[r2SCAN+rVV10 shifted to the HSE06 gap] LuCsP2S6 (#2): direct-transition absorption onset at α = 1 × 10⁴ cm⁻¹ = 3.75 eV, calculated onset–gap separation (E_onset − E_gap) = 0.28 eV, direct-transition absorption onset at α = 10 × 10⁴ cm⁻¹ = 4.38 eV, direct contribution to the absorption coefficient at 589 nm = 0.00 per μm, ideal solar cell efficiency for a 0.5 μm thick absorber with direct absorption only = 0.5 %
[r2SCAN+rVV10 shifted to the HSE06 gap] C5H13Cl3N2Zn (#4): direct-transition absorption onset at α = 1 × 10⁴ cm⁻¹ = 6.80 eV, calculated onset–gap separation (E_onset − E_gap) = 0.10 eV, direct-transition absorption onset at α = 10 × 10⁴ cm⁻¹ = 7.06 eV, direct contribution to the absorption coefficient at 589 nm = 0.00 per μm, ideal solar cell efficiency for a 0.5 μm thick absorber with direct absorption only = 0.0 %
[r2SCAN shifted to the HSE06 gap] Rb2Ge4O7 (#164): direct-transition absorption onset at α = 1 × 10⁴ cm⁻¹ = 4.65 eV, calculated onset–gap separation (E_onset − E_gap) = 0.20 eV, direct-transition absorption onset at α = 10 × 10⁴ cm⁻¹ = 4.76 eV, direct contribution to the absorption coefficient at 589 nm = 0.00 per μm, ideal solar cell efficiency for a 0.5 μm thick absorber with direct absorption only = 0.0 %
[r2SCAN shifted to the HSE06 gap] scheelite-type TcNaO4 (#88): direct-transition absorption onset at α = 1 × 10⁴ cm⁻¹ = 4.48 eV, calculated onset–gap separation (E_onset − E_gap) = 0.27 eV, direct-transition absorption onset at α = 10 × 10⁴ cm⁻¹ = 4.61 eV, direct contribution to the absorption coefficient at 589 nm = 0.00 per μm, ideal solar cell efficiency for a 0.5 μm thick absorber with direct absorption only = 0.0 %
[r2SCAN shifted to the HSE06 gap] HgAs2O6 (#162): direct-transition absorption onset at α = 1 × 10⁴ cm⁻¹ = 3.72 eV, calculated onset–gap separation (E_onset − E_gap) = 1.12 eV, direct-transition absorption onset at α = 10 × 10⁴ cm⁻¹ = 4.58 eV, direct contribution to the absorption coefficient at 589 nm = 0.00 per μm, ideal solar cell efficiency for a 0.5 μm thick absorber with direct absorption only = 0.5 %
[r2SCAN shifted to the HSE06 gap] HfRaTeO6 (#163): direct-transition absorption onset at α = 1 × 10⁴ cm⁻¹ = 5.03 eV, calculated onset–gap separation (E_onset − E_gap) = 0.60 eV, direct-transition absorption onset at α = 10 × 10⁴ cm⁻¹ = 5.68 eV, direct contribution to the absorption coefficient at 589 nm = 0.00 per μm, ideal solar cell efficiency for a 0.5 μm thick absorber with direct absorption only = 0.0 %
[r2SCAN+rVV10 shifted to the HSE06 gap] NpLiBr4 (#74): direct-transition absorption onset at α = 1 × 10⁴ cm⁻¹ = 4.03 eV, calculated onset–gap separation (E_onset − E_gap) = 0.53 eV, direct-transition absorption onset at α = 10 × 10⁴ cm⁻¹ = 4.30 eV, direct contribution to the absorption coefficient at 589 nm = 0.00 per μm, ideal solar cell efficiency for a 0.5 μm thick absorber with direct absorption only = 0.5 %
[r2SCAN+rVV10 shifted to the HSE06 gap] HgRb4P2S8 (#2): direct-transition absorption onset at α = 1 × 10⁴ cm⁻¹ = 3.40 eV, calculated onset–gap separation (E_onset − E_gap) = 0.20 eV, direct-transition absorption onset at α = 10 × 10⁴ cm⁻¹ = 3.88 eV, direct contribution to the absorption coefficient at 589 nm = 0.00 per μm, ideal solar cell efficiency for a 0.5 μm thick absorber with direct absorption only = 1.9 %
[r2SCAN+rVV10 shifted to the HSE06 gap] C7H6ClN5Zn (#14): direct-transition absorption onset at α = 1 × 10⁴ cm⁻¹ = 5.25 eV, calculated onset–gap separation (E_onset − E_gap) = 0.03 eV, direct-transition absorption onset at α = 10 × 10⁴ cm⁻¹ = 5.27 eV, direct contribution to the absorption coefficient at 589 nm = 0.00 per μm, ideal solar cell efficiency for a 0.5 μm thick absorber with direct absorption only = 0.0 %
[r2SCAN+rVV10 shifted to the HSE06 gap] C12H19BiCl2N2 (#2): direct-transition absorption onset at α = 1 × 10⁴ cm⁻¹ = 4.74 eV, calculated onset–gap separation (E_onset − E_gap) = 0.08 eV, direct-transition absorption onset at α = 10 × 10⁴ cm⁻¹ = 4.89 eV, direct contribution to the absorption coefficient at 589 nm = 0.00 per μm, ideal solar cell efficiency for a 0.5 μm thick absorber with direct absorption only = 0.0 %
[r2SCAN shifted to the HSE06 gap] AgRbGeF6 (#149): direct-transition absorption onset at α = 1 × 10⁴ cm⁻¹ = 7.59 eV, calculated onset–gap separation (E_onset − E_gap) = 2.59 eV, direct-transition absorption onset at α = 10 × 10⁴ cm⁻¹ = 8.40 eV, direct contribution to the absorption coefficient at 589 nm = 0.00 per μm, ideal solar cell efficiency for a 0.5 μm thick absorber with direct absorption only = 0.0 %
[r2SCAN shifted to the HSE06 gap] Na2MoO2F4 (P21/c): direct-transition absorption onset at α = 1 × 10⁴ cm⁻¹ = 5.38 eV, calculated onset–gap separation (E_onset − E_gap) = 0.12 eV, direct-transition absorption onset at α = 10 × 10⁴ cm⁻¹ = 6.30 eV, direct contribution to the absorption coefficient at 589 nm = 0.00 per μm, ideal solar cell efficiency for a 0.5 μm thick absorber with direct absorption only = 0.0 %
[r2SCAN+rVV10 shifted to the HSE06 gap] C16H11NOS (#9): direct-transition absorption onset at α = 1 × 10⁴ cm⁻¹ = 3.20 eV, calculated onset–gap separation (E_onset − E_gap) = 0.05 eV, direct-transition absorption onset at α = 10 × 10⁴ cm⁻¹ = 3.82 eV, direct contribution to the absorption coefficient at 589 nm = 0.00 per μm, ideal solar cell efficiency for a 0.5 μm thick absorber with direct absorption only = 2.5 %
[r2SCAN+rVV10 shifted to the HSE06 gap] C12H10FN3O (#4): direct-transition absorption onset at α = 1 × 10⁴ cm⁻¹ = 3.03 eV, calculated onset–gap separation (E_onset − E_gap) = 0.11 eV, direct-transition absorption onset at α = 10 × 10⁴ cm⁻¹ = 3.03 eV, direct contribution to the absorption coefficient at 589 nm = 0.00 per μm
[r2SCAN+rVV10 shifted to the HSE06 gap] UO5Se (#11): direct-transition absorption onset at α = 1 × 10⁴ cm⁻¹ = 4.34 eV, calculated onset–gap separation (E_onset − E_gap) = 0.21 eV, direct-transition absorption onset at α = 10 × 10⁴ cm⁻¹ = 4.56 eV, direct contribution to the absorption coefficient at 589 nm = 0.00 per μm, ideal solar cell efficiency for a 0.5 μm thick absorber with direct absorption only = 0.0 %
[r2SCAN+U shifted to the HSE06 gap] AuFeF6 (#148): direct-transition absorption onset at α = 1 × 10⁴ cm⁻¹ = 3.76 eV, calculated onset–gap separation (E_onset − E_gap) = 1.08 eV, direct-transition absorption onset at α = 10 × 10⁴ cm⁻¹ = 3.99 eV, direct contribution to the absorption coefficient at 589 nm = 0.00 per μm, ideal solar cell efficiency for a 0.5 μm thick absorber with direct absorption only = 0.3 %
[r2SCAN shifted to the HSE06 gap] CuRaTe2O7 (#40): direct-transition absorption onset at α = 1 × 10⁴ cm⁻¹ = 3.73 eV, calculated onset–gap separation (E_onset − E_gap) = 0.10 eV, direct-transition absorption onset at α = 10 × 10⁴ cm⁻¹ = 3.77 eV, direct contribution to the absorption coefficient at 589 nm = 0.00 per μm, ideal solar cell efficiency for a 0.5 μm thick absorber with direct absorption only = 0.5 %
[r2SCAN shifted to the HSE06 gap] ZrLiKO3 (#63): direct-transition absorption onset at α = 1 × 10⁴ cm⁻¹ = 5.59 eV, calculated onset–gap separation (E_onset − E_gap) = 0.32 eV, direct-transition absorption onset at α = 10 × 10⁴ cm⁻¹ = 6.09 eV, direct contribution to the absorption coefficient at 589 nm = 0.00 per μm, ideal solar cell efficiency for a 0.5 μm thick absorber with direct absorption only = 0.0 %
[r2SCAN shifted to the HSE06 gap] Zn3CaF8 (#8): direct-transition absorption onset at α = 1 × 10⁴ cm⁻¹ = 7.59 eV, calculated onset–gap separation (E_onset − E_gap) = 1.19 eV, direct-transition absorption onset at α = 10 × 10⁴ cm⁻¹ = 8.17 eV, direct contribution to the absorption coefficient at 589 nm = 0.00 per μm, ideal solar cell efficiency for a 0.5 μm thick absorber with direct absorption only = 0.0 %
[r2SCAN+rVV10 shifted to the HSE06 gap] Ba2CaS3 (P-3m1): direct-transition absorption onset at α = 1 × 10⁴ cm⁻¹ = 3.39 eV, calculated onset–gap separation (E_onset − E_gap) = 0.37 eV, direct-transition absorption onset at α = 10 × 10⁴ cm⁻¹ = 3.58 eV, direct contribution to the absorption coefficient at 589 nm = 0.00 per μm, ideal solar cell efficiency for a 0.5 μm thick absorber with direct absorption only = 1.5 %
[r2SCAN+rVV10 shifted to the HSE06 gap] C5H6AgClN2O4 (#2): direct-transition absorption onset at α = 1 × 10⁴ cm⁻¹ = 4.10 eV, calculated onset–gap separation (E_onset − E_gap) = 0.03 eV, direct-transition absorption onset at α = 10 × 10⁴ cm⁻¹ = 4.40 eV, direct contribution to the absorption coefficient at 589 nm = 0.00 per μm, ideal solar cell efficiency for a 0.5 μm thick absorber with direct absorption only = 0.0 %
[r2SCAN+rVV10 shifted to the HSE06 gap] IrInBr6 (#5): direct-transition absorption onset at α = 1 × 10⁴ cm⁻¹ = 3.36 eV, calculated onset–gap separation (E_onset − E_gap) = 0.20 eV, direct-transition absorption onset at α = 10 × 10⁴ cm⁻¹ = 3.54 eV, direct contribution to the absorption coefficient at 589 nm = 0.00 per μm, ideal solar cell efficiency for a 0.5 μm thick absorber with direct absorption only = 2.0 %